Simulation summary

Crystal & Symmetry & Method & Result \\
\hline
SrLaPt$_4$ & C2/m & DFT-r2SCAN & conventional cell volume (12 atoms) 279.6 Å³; volume per atom 23.30 Å³ \\
In$_3$Al$_5$As$_8$ & Cm & PET-OMat-S (machine-learned potential) & unit cell volume 819.6 Å³; number of formula units Z 2; volume per atom 25.61 Å³ \\
NaLiScCl$_5$ & C2/c & r2SCAN+rVV10 & unit cell volume 762.9 Å³; number of atoms in the cell 32 \\
Co2FeGa & Fm-3m & LAK & unit cell volume (Z = 4) 193.9 Å³; volume per atom 12.12 Å³ \\
WMoS$_3$O & Imma & CHGNet 0.3.0 (machine-learned potential) & unit cell volume (Z = 4) 421.7 Å³; volume per atom 17.57 Å³ \\
K$_7$NaSn$_8$O$_{12}$ & R3 & DFT-HSE06 & cell volume (hexagonal axes, 84 atoms) 1746 Å³ \\
PtAu & P4/mmm & DFT-r2SCAN & volume of the unit cell 32.65 Å³; number of atoms in the cell 2; volume per atom 16.33 Å³ \\
Rb$_3$TaS$_4$ & I$\bar{4}$3m & r2SCAN+rVV10 & unit cell volume (Z = 2) 505.9 Å³ \\
SrPtSn2Ge & I4mm & PET-OMAD-S (machine-learned potential) & cell volume V 236.9 Å³; number of atoms in the cell 10 \\
SrHCl & P63/mmc & DFT-PBEsol & conventional cell volume 115.5 Å³; number of formula units Z 2 \\
CuFeHf$_2$O$_6$ & R3 & MACE-MPA-0 (machine-learned potential) & cell volume (hexagonal axes) 358.4 Å³; number of formula units Z 3 \\
La$_5$PAs$_4$ & Immm & DFT-r2SCAN & conventional cell volume 588.8 Å³; number of atoms in the cell 20 \\